Calculated properties

formula; symmetry; method; result
CsK3SSe; R3m; r2SCAN meta-GGA; "volume of the unit cell (hexagonal axes) 702.2 Å³; number of formula units Z 3"
CrNi₂Ag; P4/mmm, tetragonal; HSE06 hybrid DFT; "volume of the conventional unit cell 49.13 Å³; number of atoms in the cell 4"
CuAl₃O₆; Pc, monoclinic; r2SCAN meta-GGA; "conventional cell volume 174.6 Å³; number of atoms in the cell 20"
Pb₂SiGe₂; R3m, rhombohedral; DFT (PBEsol); unit cell volume (hexagonal axes, 30 atoms) 834.0 Å³
Sr3Ru2Se7; I4/mmm; PET-OMat-S (machine-learned potential); cell volume V (24 atoms) 601.3 Å³
KFeF₆; R3̄m, rhombohedral; r²SCAN+rVV10; volume of the conventional unit cell (hexagonal axes, 24 atoms) 318.6 Å³
Bi₂Ni₆O₁₁; P1̄, triclinic; r²SCAN+U; "volume of the unit cell 220.4 Å³; number of atoms in the cell 19"
Na₄Sc₃UTe₈; R3̄m, rhombohedral; r²SCAN+rVV10; "unit cell volume (hexagonal axes) 1420 Å³; number of formula units Z 3"